{"compound": "C20H8F12N2O8Ru2", "space_group": "#2", "method": "r2SCAN+rVV10", "gap slope with pressure [meV/GPa]": -28.4, "calculated gap slope with log volume [eV]": 0.36, "calculated least direct gap slope with log volume [eV]": 0.37, "hydrostatic bulk modulus [GPa]": 12.8}